Ce2SeF4 (R-3m); DFT (PBEsol); cell volume V (hexagonal axes): 329.6 Å³; number of formula units Z: 3; volume per atom: 15.70 Å³
Au2S (Pn-3m); r2SCAN meta-GGA; cell volume V (Z = 2): 146.9 Å³
Ca2MgMoO6 (C2/m); r2SCAN meta-GGA; cell volume V (20 atoms): 231.0 Å³
SbGaN2 (R-3m); r2SCAN-L; cell volume V (hexagonal axes): 149.5 Å³; number of formula units Z: 3
CoRh4Pd2 (R-3m); DFT (PBEsol); cell volume V (hexagonal axes, Z = 3): 282.0 Å³
LaNb3O9 (Pna21); r2SCAN meta-GGA; cell volume V: 634.4 Å³; number of atoms in the cell: 52
ScInGa2Se6 (Imm2); r2SCANh; cell volume V: 1000 Å³; number of atoms in the cell: 40; volume per atom: 25.01 Å³
CSi11 (C2); PET-OMat-S (machine-learned potential); cell volume V (24 atoms): 440.1 Å³